{"compound": "SrPO3F", "space_group": "P21/c", "method": "DFT (r2SCAN)", "Pugh's ratio B/G": 1.79, "speed of sound (longitudinal) [km s⁻¹]": 5.22, "transverse wave speed c_T [km s⁻¹]": 2.95, "average sound speed v_avg [km s⁻¹]": 3.29, "θ_Debye [K]": 409, "lower limit of lattice thermal conductivity [W/m-K]": 1.1}
{"compound": "Lu2O2(O2)", "space_group": "C2/m", "system": "F interstitial", "method": "the study of a defect (r²SCAN, against HSE06's band edges, with one trapped carrier's self-interaction removed)", "mid-gap defect formation energy in the most favourable chemical-potential limit [eV]": -0.43, "ΔE_f of the interstitial (E_F at mid-gap, μ of the pure element) [eV]": -3.22}
{"compound": "ordered RbSe0.5S1.5", "space_group": "C2/c", "method": "r²SCAN+rVV10 shifted to the HSE06 gap", "RI at 589 nm (56° from the c axis)": 2.26, "n(589 nm) at 26° from the a axis": 2.03, "refractive index along the b axis at 589 nm": 2.71}
{"compound": "YSc2SnB", "space_group": "P4/mmm", "method": "DFT (r2SCAN)", "D(E_F) [per eV per atom]": 0.22}
{"compound": "MnAu7", "space_group": "Fm-3m", "system": "on the lattice of MnRh7", "method": "DFT (r2SCAN)", "net spin moment [μB/atom]": 0.00}
{"compound": "KTlCoCl4", "space_group": "P21/m", "method": "r²SCAN+U+rVV10", "volume per atom [Å^3/atom]": 27.7}
{"compound": "PtIn6Ge2O9", "space_group": "Fm-3m", "system": "In-on-Pt antisite, in the growth limit that most favours this defect", "method": "r²SCAN with HSE06 band edges", "defect formation energy ΔH_D,q (q = +3, E_F = E_V) [eV]": -1.20, "defect formation energy ΔH_D,q (q = +2, E_F = E_V) [eV]": 0.06, "defect formation energy ΔH_D,q (q = +1, E_F = E_V) [eV]": 1.43, "defect formation energy ΔH_D,q (q = 0, E_F = E_V) [eV]": 3.29, "defect formation energy ΔH_D,q (q = -1, E_F = E_V) [eV]": 5.28}
{"compound": "KCuZrS3", "space_group": "Cmcm", "system": "S self-interstitial, in the growth limit that most favours this defect", "method": "r²SCAN with HSE06 band edges", "remark": "further charges may be stable", "defect formation enthalpy with the Fermi energy at midgap [eV]": 1.55}